Simulation summary

We ran r2SCAN on Cr2CAs [R-3m, rhombohedral] and found that its 3d-projected local density of states at the Fermi level per eV per chromium atom is 0.36, its 2p-projected local density of states at the Fermi level per eV per carbon atom is 0.086, its 4s-projected local density of states at the Fermi level per eV per arsenic atom is 0.021 and its 4p-projected local density of states at the Fermi level per eV per arsenic atom is 0.31.
We ran r2SCAN on ScNiSi2 [Immm, orthorhombic] and found that its 3d-projected local density of states at the Fermi level per eV per scandium atom is 0.61, its 3d-projected local density of states at the Fermi level per eV per nickel atom is 0.26 and its 3p-projected local density of states at the Fermi level per eV per silicon atom is 0.19.
When La6BiAs2S3 [C2/m, monoclinic] is calculated with r2SCAN+rVV10, the 5d-projected local density of states at the Fermi level per eV per lanthanum atom is 0.56, the 4f-projected local density of states at the Fermi level per eV per lanthanum atom is 0.11, the 6s-projected local density of states at the Fermi level per eV per bismuth atom is 0.001, the 6p-projected local density of states at the Fermi level per eV per bismuth atom is 0.13, the 4s-projected local density of states at the Fermi level per eV per arsenic atom is 0.001 and the 4p-projected local density of states at the Fermi level per eV per arsenic atom is 0.073.
We ran r2SCAN on LaYRh [P2_1/c, monoclinic] and found that its 5d-projected local density of states at the Fermi level per eV per lanthanum atom is 0.83, its 4f-projected local density of states at the Fermi level per eV per lanthanum atom is 0.085, its 4d-projected local density of states at the Fermi level per eV per yttrium atom is 0.66 and its 4d-projected local density of states at the Fermi level per eV per rhodium atom is 0.11.
When BaFeGe2 [C2/m, monoclinic] is calculated with r2SCAN, the 5d-projected local density of states at the Fermi level per eV per barium atom is 0.30, the 3d-projected local density of states at the Fermi level per eV per iron atom is 0.69, the 4s-projected local density of states at the Fermi level per eV per germanium atom is 0.039 and the 4p-projected local density of states at the Fermi level per eV per germanium atom is 0.30.
When TiTa5Ir2 [P-4m2, tetragonal] is calculated with r2SCAN, the 3d-projected local density of states at the Fermi level per eV per titanium atom is 0.64, the 5d-projected local density of states at the Fermi level per eV per tantalum atom is 0.45 and the 5d-projected local density of states at the Fermi level per eV per iridium atom is 0.30.
We ran r2SCAN on TiPd4Au4 [I4/mmm, tetragonal] and found that its 3d-projected local density of states at the Fermi level per eV per titanium atom is 0.58, its 4d-projected local density of states at the Fermi level per eV per palladium atom is 0.15 and its 5d-projected local density of states at the Fermi level per eV per gold atom is 0.063.
We ran r2SCAN on Sc2AsSe [R-3m] and found that its 3d-projected local density of states at the Fermi level per eV per scandium atom is 0.73, its 4s-projected local density of states at the Fermi level per eV per arsenic atom is 0.004, its 4p-projected local density of states at the Fermi level per eV per arsenic atom is 0.059 and its 4p-projected local density of states at the Fermi level per eV per selenium atom is 0.069.
When TiPdCuZn [F-43m] is calculated with r2SCAN, the 3d-projected local density of states at the Fermi level per eV per titanium atom is 2.03, the 4d-projected local density of states at the Fermi level per eV per palladium atom is 0.27, the 3d-projected local density of states at the Fermi level per eV per copper atom is 0.23 and the 3d-projected local density of states at the Fermi level per eV per zinc atom is 0.012.
When YSc2Ag [P4mm, tetragonal] is calculated with r2SCAN, the 4d-projected local density of states at the Fermi level per eV per yttrium atom is 1.23, the 3d-projected local density of states at the Fermi level per eV per scandium atom is 0.83 and the 4d-projected local density of states at the Fermi level per eV per silver atom is 0.060.
When YNbB3 [P21/m] is calculated with r2SCAN, the 4d-projected local density of states at the Fermi level per eV per yttrium atom is 0.44, the 4d-projected local density of states at the Fermi level per eV per niobium atom is 0.42 and the 2p-projected local density of states at the Fermi level per eV per boron atom is 0.076.
When Sr2GaSnAs [P2_1/m, monoclinic] is calculated with r2SCAN+rVV10, the 4d-projected local density of states at the Fermi level per eV per strontium atom is 0.032, the 4s-projected local density of states at the Fermi level per eV per gallium atom is 0.002, the 4p-projected local density of states at the Fermi level per eV per gallium atom is 0.055, the 5s-projected local density of states at the Fermi level per eV per tin atom is 0.00, the 5p-projected local density of states at the Fermi level per eV per tin atom is 0.013 and the 4s-projected local density of states at the Fermi level per eV per arsenic atom is 0.00.
When Mg3Pd2Ga2 [R-3m, rhombohedral] is calculated with r2SCAN, the 4d-projected local density of states at the Fermi level per eV per palladium atom is 0.12, the 4s-projected local density of states at the Fermi level per eV per gallium atom is 0.061 and the 4p-projected local density of states at the Fermi level per eV per gallium atom is 0.47.
We ran r2SCAN on YMgPd4Zn2 [R-3m, rhombohedral] and found that its 4d-projected local density of states at the Fermi level per eV per yttrium atom is 0.66, its 4d-projected local density of states at the Fermi level per eV per palladium atom is 0.19 and its 3d-projected local density of states at the Fermi level per eV per zinc atom is 0.007.
We ran r2SCAN on Ca3Pd4 [R-3, rhombohedral] and found that its 3d-projected local density of states at the Fermi level per eV per calcium atom is 0.29 and its 4d-projected local density of states at the Fermi level per eV per palladium atom is 0.17.
We ran r2SCAN on La3Pd4Si4 [Immm, orthorhombic] and found that its 5d-projected local density of states at the Fermi level per eV per lanthanum atom is 0.96, its 4f-projected local density of states at the Fermi level per eV per lanthanum atom is 0.091, its 4d-projected local density of states at the Fermi level per eV per palladium atom is 0.30 and its 3p-projected local density of states at the Fermi level per eV per silicon atom is 0.61.